DFT results

DFT-r2SCAN gives Sc5CuAl4 in P4/mmm a states at the Fermi level of 0.53 per eV per atom.
EAM (force field) gives Mg4Co in Ibam (remark: doubtful: it relaxed to a cell whose proportions differ from the given one's by over 8%) a bulk modulus of 44 GPa.
DFT-r2SCAN predicts that Y5Ir2In in I4/mcm has a mean Bader basin volume (Y) of 18.6 Å³, a mean Bader basin volume (Ir) of 33.7 Å³ and a mean Bader basin volume (In) of 44.7 Å³.
DFT-r2SCAN predicts that Ir3Te4Se2 in C2/m has a bulk modulus of 102 GPa.
optB88-vdW predicts that Ca2BiSb2 in Immm has a computed band gap of 0.00 eV.
DFT-r2SCAN gives Co3MoN4 in R3m a net magnetic moment of 0.00 μB per atom.
DFT-PBEsol gives barium aluminum niobate in Fm-3m (uniaxially strained by +2% along [111]) a lowest optical phonon at the zone centre (negative if imaginary) of 124.9 cm⁻¹, a mean electronic relative permittivity of 4.946, a long-wavelength refractive index (mean over directions) of 2.224 and a birefringence (extraordinary less ordinary index) of 0.009.
r2SCAN+U predicts that Ba2Ag2CuMgF14 in P-1 has an electrons per atom (filled shells, Ag 4d) of 8.9, a band centre from the valence band top (filled shells, Ag 4d) of -3.63 eV, an electrons per atom (filled shells, Ba 5p) of 6.0, a band centre from the valence band top (filled shells, Ba 5p) of -9.33 eV, an electrons per atom (filled shells, Cu 3d) of 9.1 and a band centre from the valence band top (filled shells, Cu 3d) of -2.55 eV.